We ran DFT (r2SCAN) on LiPd2Ca2 (Immm, No. 71) and found that its unit cell volume (Z = 2) is 214.3 Å³ and its volume per atom is 21.43 Å³. When filled β-cristobalite-type CsTaN2 (Fd-3m) is calculated with DFT (LDA), the unit cell volume is 686.2 Å³ and the number of atoms in the cell is 32. We ran DFT (r2SCAN) on V4C3H (R-3m) and found that its unit cell volume (hexagonal axes, Z = 3) is 207.4 Å³. When Al2Ga4InScN8 (I-4m2, No. 119) is calculated with PET-OMAD-S (machine-learned potential), the unit cell volume (32 atoms) is 382.9 Å³. We ran MACE-MPA-0 (machine-learned potential) on NbCo2 (Fd-3m) and found that its unit cell volume is 306.3 Å³ and its number of formula units Z is 8. When In2PAs (P-4m2, No. 115) is calculated with GFN1-xTB (tight binding), the unit cell volume is 109.0 Å³, the number of formula units Z is 1 and the volume per atom is 27.25 Å³. We ran hybrid DFT (HSE06) on ZrPbLa2O6 (R3, No. 146) and found that its unit cell volume (hexagonal axes, 30 atoms) is 490.6 Å³. When fluorite-type CoSi2 (Fm-3m) is calculated with PET-MAD-S 1.6 (machine-learned potential), the unit cell volume (Z = 4) is 149.7 Å³.